Computed values

We ran HSE06+D3 on Cs6OSe2 (space group Fm-3m, No. 225) and found that its unit cell volume (36 atoms) is 1281 Å³.
When WRu (space group P42/mmc) is calculated with GGA-PBEsol, the unit cell volume (Z = 4) is 118.9 Å³.
We ran GGA-PBEsol on MgHgAl4O8 (space group F-43m, No. 216) and found that its unit-cell volume is 573.9 Å³ and its number of formula units Z is 4.
We ran r2SCAN meta-GGA on Hg2Al2Sb2TeSe (space group Cmm2, No. 35) and found that its conventional cell volume is 494.1 Å³, its number of formula units Z is 2 and its volume per atom is 30.88 Å³.
We ran PET-OMat-S (machine-learned potential) on RuVO3 (space group R3c) and found that its volume of the unit cell (hexagonal axes) is 314.4 Å³ and its number of atoms in the cell is 30.
When Zr6SnBi (space group Amm2, No. 38) is calculated with r2SCAN meta-GGA, the conventional cell volume (16 atoms) is 363.0 Å³.
When Rh(BF4)F2 (space group P2_1/m, No. 11) is calculated with r2SCAN meta-GGA, the unit cell volume is 219.8 Å³ and the number of atoms in the cell is 16.
We ran r2SCAN meta-GGA on TaNiCu2 (space group P4mm) and found that its conventional cell volume is 51.17 Å³, its number of formula units Z is 1 and its volume per atom is 12.79 Å³.
When PbHgSeTe (space group P3m1) is calculated with MACE-MPA-0 (machine-learned potential), the cell volume (Z = 1) is 155.5 Å³.
When TiNi6Zn5 (space group Cmmm, No. 65) is calculated with r2SCAN meta-GGA, the unit cell volume (Z = 2) is 283.9 Å³ and the volume per atom is 11.83 Å³.
When FeNiSb (space group P-62m, No. 189) is calculated with TPSS (remark: not the ground state), the volume of the unit cell is 132.9 Å³ and the number of atoms in the cell is 9.
We ran r2SCAN meta-GGA on LuBa2Cu3O6 (space group P4/mmm, No. 123) and found that its unit cell volume is 174.9 Å³ and its number of formula units Z is 1.
We ran rigid-ion Morse (force field) on Sc2TiGeO7 (space group Cmc2_1, No. 36) (remark: doubtful: it relaxed to a cell whose proportions differ from the given one's by over 8%) and found that its volume of the unit cell is 503.4 Å³ and its number of atoms in the cell is 44.
When TiLi (space group P4/nmm, No. 129) is calculated with HISS, the conventional cell volume is 76.57 Å³ and the number of formula units Z is 2.
We ran r2SCAN meta-GGA on Pd3InH (space group Pm-3m) and found that its conventional cell volume (Z = 1) is 66.60 Å³ and its volume per atom is 13.32 Å³.
When Li2BaAu3 (space group Cmcm) is calculated with r²SCAN+rVV10, the cell volume V (24 atoms) is 518.2 Å³.